Computed values

| compound | symmetry | case | method | result |
|---|---|---|---|---|
| beta-GaS | P63/mmc | +3% uniaxial strain along [11-20], other dimensions held | r²SCAN+D3(BJ) | avg. NN distance r$_{NN}$ 2.331 Å; shortest bond length from S to its first coordination sphere 2.331 Å; maximum distance from S to its first-shell neighbors 2.350 Å |
| B$_5$N$_3$As$_2$ | Imm2 | cell parameters taken from B$_5$N$_3$P$_2$ | DFT-r2SCAN | avg. NN distance r$_{NN}$ 1.618 Å; mean bond length between the As site and its 4 nearest neighbours 1.945 Å |
| FeCo$_2$PdN | P4/mmm | shear strain of +2.25% between the [110] and [001] directions | DFT-r2SCAN | avg. NN distance r$_{NN}$ 2.052 Å; shortest bond length from N to its first coordination sphere 1.884 Å; maximum distance from N to its first-shell neighbors 1.944 Å |
| wurtzite indium antimonide | P6$_3$mc | under biaxial strain of -4.5% in the (0001) plane, other dimensions fixed | DFT-r2SCAN | avg. NN distance r$_{NN}$ 2.748 Å; shortest bond length from In to its first coordination sphere 2.748 Å; maximum distance from In to its first-shell neighbors 2.780 Å |
| InAlPAs | P3m1 | cell parameters taken from InAlPSb | DFT-r2SCAN | avg. NN distance r$_{NN}$ 2.580 Å; mean bond length between the As site and its 4 nearest neighbours 2.634 Å |
| TaPt(110) surface | P4/nmm | thickness t = 14.2 Å | DFT-r2SCAN | avg. NN distance r$_{NN}$ 2.641 Å; separation of the film's two opposite outermost atomic planes 11.86 Å; shortest nearest-neighbor distance 2.595 Å |
| Fe4Rh5Zn | P4/mmm | (101) surface, 11.6 Å film | DFT-r2SCAN | avg. NN distance r$_{NN}$ 2.520 Å; separation of the film's two opposite outermost atomic planes 10.90 Å; shortest nearest-neighbor distance 2.426 Å |
| Li4CuSi | P4/mmm | on the lattice of Au4CuSi | DFT-r2SCAN | avg. NN distance r$_{NN}$ 2.575 Å; mean bond length between the Li site and its 10 nearest neighbours 2.821 Å |
| ZrIr2In | I4/mmm | (100) surface, 6.4 Å film | DFT-r2SCAN | avg. NN distance r$_{NN}$ 2.729 Å; separation of the film's two opposite outermost atomic planes 5.167 Å; shortest nearest-neighbor distance 2.639 Å |
| In$_4$AlPBi$_4$ | Imm2 | cell parameters taken from In$_4$AlPSb$_4$ | DFT-r2SCAN | avg. NN distance r$_{NN}$ 2.673 Å; mean bond length between the Bi site and its 4 nearest neighbours 2.817 Å |
| Ag8As | I4/mmm | (100) surface, 13.0 Å film | DFT-r2SCAN | avg. NN distance r$_{NN}$ 2.816 Å; separation of the film's two opposite outermost atomic planes 11.47 Å; shortest nearest-neighbor distance 2.678 Å |
| CoPt$_2$Ni$_3$(010) surface | Cm | thickness t = 5.3 Å | DFT-r2SCAN | avg. NN distance r$_{NN}$ 2.423 Å |
| Zr$_2$N | P4$_2$/mnm | cell parameters taken from Ti$_2$N | DFT-r2SCAN | avg. NN distance r$_{NN}$ 2.045 Å; mean bond length between the Zr site and its 3 nearest neighbours 2.079 Å |
| Sc2AlN3 | Cm | on the lattice of In2AlN3 | DFT-PBEsol | avg. NN distance r$_{NN}$ 2.017 Å; mean bond length between the Sc site and its 4 nearest neighbours 2.116 Å |
| Mg$_2$Y$_3$Au$_3$In(010) surface | Amm2 | thickness t = 6.5 Å | DFT-r2SCAN | avg. NN distance r$_{NN}$ 2.835 Å; separation of the film's two opposite outermost atomic planes 4.826 Å; shortest nearest-neighbor distance 2.743 Å |
| hexagonal La2O3 | P-3m1 | +2.4% biaxial strain in the (10-10) plane, other dimensions held | DFT-r2SCAN | avg. NN distance r$_{NN}$ 2.459 Å; shortest bond length from La to its first coordination sphere 2.390 Å; maximum distance from La to its first-shell neighbors 2.800 Å |